half-Heusler PdZrGe (F-43m), Sc replacing Zr (ScZr), sublattice concentration 1/8 / MACE-MPA-0+D3(BJ) (machine-learned potential) / ΔE_sub: -0.19 eV
MoSi2-type PdTi2 (I4/mmm), Si replacing Ti (SiTi), sublattice concentration 1/18 / PET-OMAD-S (machine-learned potential) / ΔE_sub: -0.66 eV
tetragonal GeS2 (P42/nmc), Bi replacing S (BiS), sublattice concentration 1/16 / r2SCAN+D3(BJ) / ΔE_sub: 1.64 eV
orthorhombic ZrCs2O3 (Cmcm), Ta replacing Zr (TaZr), sublattice concentration 1/6 / r²SCAN (remark: doubtful) / ΔE_sub: 2.57 eV
wurtzite-derived Mg2PN3, Bi replacing P (BiP), sublattice concentration 1/8 / mBEEF (remark: doubtful: it includes the strain energy of another functional's geometry) / ΔE_sub: 7.25 eV
tetragonal Ga2AgSe4 (P-42m), Cd replacing Ag (CdAg), sublattice concentration 1/4 / GGA-PBEsol / ΔE_sub: -1.15 eV
DyTl3 (Pm-3m), Zn substituting for Tl, 1 in 24 / SevenNet-0 (machine-learned potential) / ΔE_sub: 0.07 eV
Pt2Al3 (P-3m1), In substituting for Al (6-fold site), 1 in 27 / BEEF-vdW / ΔE_sub: 1.44 eV
orthorhombic Ni5CoGe2 (Pbam), Zn replacing Ge (ZnGe), sublattice concentration 1/8 / AM05 (remark: doubtful: it includes the strain energy of another functional's geometry) / ΔE_sub: 1.03 eV
rhombohedral MoW4Ta2 (R-3m), Re replacing W (ReW) (next to 3 Mo, 4 Ta and 7 W), sublattice concentration 1/16 / GGA-PBEsol / ΔE_sub: -0.32 eV
rhombohedral Ag3SbSe3 (R-3), P replacing Sb (PSb), sublattice concentration 1/4 / r2SCAN+rVV10+SOC (remark: doubtful: it includes the strain energy of another functional's geometry) / ΔE_sub: 1.37 eV
In3Ga5P8 (Fmm2), Zn substituting for Ga (site 1 of 4), 1 in 10 / HSE06 (remark: doubtful: it includes the strain energy of another functional's geometry) / ΔE_sub: 1.29 eV
tetragonal Nb5Te4 (I4/m), La replacing Nb (LaNb) (12-fold site), sublattice concentration 1/15 / rev-vdW-DF2 (remark: doubtful: it includes the strain energy of another functional's geometry) / ΔE_sub: 1.29 eV
trigonal MnTe2 (P-3m1), Al replacing Mn (AlMn), sublattice concentration 1/9 / r²SCAN (remark: doubtful: it includes the strain energy of another functional's geometry) / ΔE_sub: 0.37 eV
orthorhombic ReMo3S4Se4 (Imm2), W replacing Mo (WMo) (next to 4 S and 2 Se), sublattice concentration 1/6 / HSE06 (remark: doubtful: it includes the strain energy of another functional's geometry) / ΔE_sub: 0.26 eV
Ag3AsO4 (P-43n), Zn substituting for Ag, 1 in 12 / HSE06 / ΔE_sub: -1.47 eV
cubic ScBa2SbO6 (Fm-3m), Bi replacing Sb (BiSb), sublattice concentration 1/4 / GGA-PBEsol / ΔE_sub: 2.68 eV
rhombohedral FeNb3Zr2 (R-3m), Ru replacing Fe (RuFe), sublattice concentration 1/4 / HSE06 (remark: doubtful: it includes the strain energy of another functional's geometry) / ΔE_sub: -2.60 eV
HfZr3STe7 (P3m1), Y substituting for Hf, 1 in 4 / rev-vdW-DF2 (remark: doubtful: it includes the strain energy of another functional's geometry) / ΔE_sub: -0.73 eV
orthorhombic NiCoSi (Pnma), Mg replacing Si (MgSi), sublattice concentration 1/8 / HSE06 (remark: doubtful: it includes the strain energy of another functional's geometry) / ΔE_sub: -3.71 eV
monoclinic Co2VNbGe2 (Pm), Ni replacing Co (Ni_Co) (site 1 of 8), sublattice concentration 1/16 / HSE06 (remark: doubtful: it includes the strain energy of another functional's geometry) / ΔE_sub: 0.42 eV
tetragonal Rh6WMg (P4/mmm), Ca replacing Mg (CaMg), sublattice concentration 1/4 / rev-vdW-DF2 (remark: doubtful: it includes the strain energy of another functional's geometry) / ΔE_sub: 0.42 eV
D011 Al3Ni, Hg replacing Al (HgAl) (3-fold site), sublattice concentration 1/24 / r²SCAN / ΔE_sub: 1.31 eV
trigonal Ga2Cu2ScY (P-3m1), Ta replacing Sc (TaSc), sublattice concentration 1/6 / HSE06 / ΔE_sub: 1.54 eV